Computed values

CoAuZn2 (P4/mmm) by r²SCAN → elastic constant (C11) 158 GPa, elastic constant (C12) 127 GPa, elastic constant (C13) 117 GPa, elastic constant (C33) 169 GPa, elastic constant (C44) 75.4 GPa, elastic constant (C66) 87.6 GPa